formula & space group & case & functional & substitution energy [eV] \\
\hline
Mo$_{2}$S$_{3}$Te & Pmm2, orthorhombic & bismuth at the molybdenum position (Bi$_{\mathrm{Mo}}$) (site 4 of 4), 1 in 8 & r2SCAN+rVV10 & 5.2 \\